With SevenNet-0 (machine-learned potential), we obtain for Rb3TaTe4 (space group I-43m) (+3.6% biaxial strain in the (001) plane, other dimensions held) an E(ε) − E(0) of 6.395 meV/atom and an average in-plane stress (tensile positive) of 0.573 GPa.

With PET-MAD-S 1.6 (machine-learned potential), we obtain for Sc<sub>4</sub>As<sub>3</sub>S (space group No. 65) (+2% biaxial strain in the (001) plane) an E(ε) − E(0) of 8.509 meV/atom and an average in-plane stress (tensile positive) of 3.287 GPa.

With BLYP, we obtain for CsInBr2 (space group R-3m) (+1.5% biaxial strain in the (0001) plane) an E(ε) − E(0) of 1.021 meV/atom and an average in-plane stress (tensile positive) of 0.230 GPa.

Calculations on Zn2HgBeS4 (space group R3m, No. 160) (+1.5% uniaxial strain along [1-100], other dimensions held) with DFT-PBEsol yield an E(ε) − E(0) of 1.479 meV/atom and a uniaxial stress σ (positive in tension) of 1.621 GPa.

With PET-MAD-S 1.6 (machine-learned potential), we obtain for YRhTe (space group No. 216) (-1.6% biaxial strain in the (111) plane) an E(ε) − E(0) of 5.470 meV/atom and an average in-plane stress (tensile positive) of -2.525 GPa.

Calculations on Y<sub>3</sub>Sc<sub>2</sub>InN<sub>6</sub> (space group No. 12) (+1.2% uniaxial strain along [010]) with MACE-MPA-0+D3(BJ) (machine-learned potential) yield an E(ε) − E(0) of 1.802 meV/atom and a uniaxial stress σ (positive in tension) of 3.581 GPa.

With PET-MAD-S 1.6+D3(BJ) (machine-learned potential), we obtain for PdPtSn<sub>2</sub>S<sub>8</sub> (space group No. 2) (+1.2% biaxial strain in the (100) plane) an E(ε) − E(0) of 3.397 meV/atom and an average in-plane stress (tensile positive) of 2.147 GPa.

Calculations on HgMoO4 (space group C2/c) (-2.4% biaxial strain in the (100) plane) with DFT-PBEsol yield an E(ε) − E(0) of 4.316 meV/atom and an average in-plane stress (tensile positive) of -2.214 GPa.

With PET-MAD-S 1.6 (machine-learned potential), we obtain for LaPtSn (space group No. 187) (-3.6% biaxial strain in the (11-20) plane) an E(ε) − E(0) of 15.15 meV/atom and an average in-plane stress (tensile positive) of -3.243 GPa.

Calculations on moganite (SiO2) (space group C2/c) (+1.5% biaxial strain in the (010) plane) with r2SCAN+D3(BJ)-ATM yield an E(ε) − E(0) of 1.702 meV/atom and an average in-plane stress (tensile positive) of 1.482 GPa.

With r2SCAN+D3(BJ)-ATM, we obtain for Sn<sub>3</sub>Si<sub>5</sub>GeC<sub>3</sub> (space group No. 8) (+1.5% biaxial strain in the (001) plane) an E(ε) − E(0) of 6.289 meV/atom and an average in-plane stress (tensile positive) of 3.609 GPa.

Calculations on KSnS<sub>3</sub> (space group No. 2) (-3% biaxial strain in the (001) plane) with DFT-PBEsol yield an E(ε) − E(0) of 4.409 meV/atom and an average in-plane stress (tensile positive) of -0.865 GPa.

Calculations on Mo<sub>2</sub>SSe<sub>2</sub>Te (space group No. 156) (+3% biaxial strain in the (0001) plane, other dimensions held) with r2SCAN+rVV10 yield an E(ε) − E(0) of 23.99 meV/atom and an average in-plane stress (tensile positive) of 5.933 GPa.

With PET-OMat-S (machine-learned potential), we obtain for GaAlAsSb (space group No. 160) (-2% biaxial strain in the (0001) plane) an E(ε) − E(0) of 8.044 meV/atom and an average in-plane stress (tensile positive) of -2.419 GPa.

With Stillinger-Weber (force field), we obtain for Cd<sub>4</sub>SSe<sub>2</sub>Te (space group No. 160) (+2% biaxial strain in the (10-10) plane) an E(ε) − E(0) of 6.895 meV/atom and an average in-plane stress (tensile positive) of 1.910 GPa.

With MACE-MPA-0+D3(BJ) (machine-learned potential), we obtain for HP1-SiS<sub>2</sub> (space group No. 14) (-3.6% uniaxial strain along [001], other dimensions held) an E(ε) − E(0) of 7.508 meV/atom and a uniaxial stress σ (positive in tension) of -2.982 GPa.